Simulation summary

Within r2SCAN+rVV10, the (01-12) trigonal Cd1 Sn4 Te5 surface (P3m1) is found to have a surface energy of 0.38 J/m2.

the (001) triclinic Bi16 O40 Pb1 S7 surface (P1) was studied in r2SCAN meta-GGA (remark: perhaps lowered by a distortion), where its surface energy equals 0.37 J/m2.

Within r2SCAN meta-GGA, the (100) monoclinic Bi1 Cs4 Dy2 Pr1 S7 Se1 surface (Cm) is found to have a surface energy of 0.32 J/m2.

Within r2SCAN+rVV10, the (021) surface of Y5Fe2Te2 (Cmcm) (ending in Y over Y and YTe) is found to have a surface energy of 0.96 J/m2.

Within r2SCAN meta-GGA, the (010) surface of Mn5Co6Ga (Cmmm) is found to have a surface energy of 2.18 J/m2.

the (21-1) monoclinic Mo1 Zr5 surface (C2/m) was studied in r2SCAN meta-GGA, where its surface energy equals 1.78 J/m2.

the (103) tetragonal Cu1 Ti2 surface (I4/mmm) was studied in r2SCAN meta-GGA, where its surface energy equals 2.09 J/m2.

Within r2SCAN+rVV10, the (116) surface of BeSnSb2 (I-42d) is found to have a surface energy of 0.80 J/m2.